Calculated properties

trigonal Pd2SnTe3 [P-3m1, No. 164] was studied in r2SCAN+rVV10, where its Im ε_inter at ħω = 3 eV equals 9.8 and its Im ε_inter at ħω = 5 eV equals 4.1.

Within r2SCAN, monoclinic Cu2HfPd6 [C2/m, No. 12] is found to have a Hf 5d PDOS at E_F (states/eV/Hf atom) of 0.36, a Pd 4d PDOS at E_F (states/eV/Pd atom) of 0.27 and a Cu 3d PDOS at E_F (states/eV/Cu atom) of 0.093.

Holes in CsCl-type ZnZr was studied in HSE06 + spin-orbit coupling, where its maximum power factor divided by relaxation time at room temperature equals 16 ×10¹⁰ W/(m K² s), its maximum power factor divided by relaxation time at 600 K equals 41 ×10¹⁰ W/(m K² s) and its maximum power factor divided by relaxation time at 900 K equals 46 ×10¹⁰ W/(m K² s).

Im-3m niobium (100)/Fm-3m tantalum nitride (100), fit 2 was studied in r2SCAN+rVV10, where its work of separation W_sep equals 3.81 J/m^2, its shortest interfacial contact distance equals 2.28 Å and its contact potential difference Φ(Nb) − Φ(TaN) equals 0.629 eV.

orthorhombic Ag2Ca3In9 [Immm, No. 71] was studied in r2SCAN, where its real part ε_1 of the complex permittivity for 633 nm light equals -6.5 and its imaginary permittivity ε″ at 633 nm equals 28.

tetragonal stannic selenide [I4/mcm, No. 140] was studied in HSE06 (remark: doubtful: differences from other cells or methods may come from unequal k-meshes, smearings or other settings), where its wavenumber of the lowest-lying optical phonon at the Brillouin zone centre (negative if imaginary) equals -49.47 cm⁻¹.

Within r2SCAN with HSE06 band edges, substitutional silicon on the antimony site in monoclinic O6SbSmSr2 [P21/c, No. 14] (remark: further charges may be stable) is found to have a number of unpaired electrons (q = 0) of 1 and a number of unpaired electrons (q = -1) of 0.00.

Pt4Pd3Si [I4/mmm] (+3.38% shear strain between [110] and [001]) was studied in PBEsol, where its wavenumber of the lowest-lying optical phonon at the Brillouin zone centre (negative if imaginary) equals 72.80 cm⁻¹.

Within r2SCAN, monoclinic Al2Au4Sc3 [C2/m, No. 12] is found to have an absorption cross section per unit volume of a small sphere in water from 400 to 700 nm of 20 μm²/μm³ and an absorption cross section per unit volume of a small sphere in water from 700 to 1350 nm of 6.2 μm²/μm³.

Within r2SCAN, orthorhombic NiPdTa [Cmcm, No. 63] is found to have an Im ε_inter at ħω = 0.5 eV of 59, an Im ε_inter at ħω = 0.75 eV of 47, an Im ε_inter at ħω = 1 eV of 35, an Im ε_inter at ħω = 1.25 eV of 24, an Im ε_inter at ħω = 1.5 eV of 21 and an Im ε_inter at ħω = 2 eV of 23.

Within r2SCAN, monoclinic BN6P3 [P21/c, No. 14] is found to have an energy above hull (E_hull) of 11 meV atom⁻¹, a cohesive energy of 5.11 eV/atom and a crystallographic density D_x of 3.26 g/cc.

tetragonal Ga2PdY3 [P4/mmm, No. 123] was studied in HSE06, where its wavenumber of the lowest-lying optical phonon at the Brillouin zone centre (negative if imaginary) equals 73.27 cm⁻¹.